ZnAs2 (space group P43212), Ge on As's site, site 8b at 0.17 0.69 0.45 by r²SCAN with HSE06 band edges (remark: further charges may be stable) => transition level above valence band (0/-1) 0.49 eV, transition level below conduction band (0/-1) 1.24 eV
C₁₂H₁₆ClN₅O₂S (space group #2) by HSE06 => theoretical band gap 3.62 eV
PuHBr₂ (space group #160) by r²SCAN+rVV10 => electron density of states mass 22 m_e, effective density of conduction states at 300 K 2.6e+21 per cm³, distance to the next conduction band of its spin 0.00 eV, distance to the conduction bottom of the other spin 0.01 eV, hole density of states mass 20 m_e, effective density of valence states at 300 K 2.2e+21 per cm³
LaAlGe (space group #194) by r2SCAN => energy of formation -0.78 eV/atom
Ga3AlNAs3 (space group Cm) by GFN1-xTB (tight binding) (remark: without LO-TO splitting) => top optical phonon 441 cm-1
La₂RhC (space group #71) by PBEsol => lowest optical phonon at the zone centre (negative if imaginary) 44.76 cm⁻¹, electron-phonon coupling constant λ 0.556, electrons' mean free path at 300 K 3.611 nm
Ta₁₂RhAuSb₂ (space group #25), (001) in-plane biaxial strain of +1.6%, no out-of-plane cell relaxation by LDA => density of states within about 0.4 eV of the Fermi level 0.867 states/eV per atom
K₆HgS₄ (space group #186) by r²SCAN+rVV10 => bulk modulus 25 GPa
TaIr5 (space group P2/m) by WC => density of states within about 0.4 eV of the Fermi level 0.678 states/eV per atom
Ag2InGaS4 (space group I-4) by r2SCAN => rms displacement at 298 K (S, c) 0.128 Å, rms displacement at 298 K (S, perpendicular to c) 0.117 Å
NiSnO₃ (space group #148) by Boltzmann equation in r²SCAN+U => share of the lattice thermal conductivity that is tunnelling between modes at 300 K by the Boltzmann equation in r2SCAN+U 2.00 %, mean width of the phonons, as a share of their frequency, in r2SCAN+U at 300 K 1.4 %
ZrS₂ (space group #186), -1.5% equibiaxial strain in (0001) by HSE06+D3 => lowest optical phonon at the zone centre (negative if imaginary) 16.13 cm⁻¹
MgFeF₆ (space group #148) by CHGNet 0.3.0 (machine-learned potential) => lowest optical phonon at the zone centre (negative if imaginary) 48.94 cm⁻¹
RbCo(SeO₄)₂ (space group #2) by r²SCAN+U shifted to the HSE06 gap => refractive index at long wavelengths 1.82, electronic permittivity 3.31, refractive index at 589 nm 1.90, birefringence at long wavelengths 0.051, birefringence at 589 nm 0.082, Abbe number 10
C40 TiSi₂ (space group #180) by r2SCAN => plasma energy (a) 5.3 eV, plasma energy (c) 4.4 eV; vs expt.: TiSi2 (Fddd): plasma energy = 4.2 eV (optical)
MnNb₃S₆ (space group #182) by PBEsol => phonon-limited resistivity at 300 K 88.0 μΩ cm; vs expt.: resistivity = 150 μΩ cm (298 K, layered crystal)